DFT results

| Crystal | Space group | Case | Theory | r2SCAN-calculated adsorption energy E_ads for H2O [eV] | r2SCAN-calculated adsorption energy E_ads for NH3 [eV] | ΔE_ad(H2O) − ΔE_ad(NH3) from DFT with r²SCAN [eV] |
|---|---|---|---|---|---|---|
| (0001) Gd2FeNi surface | P63/mmc, no. 194 | slab: large | r²SCAN | -0.84 | -0.70 | -0.139 |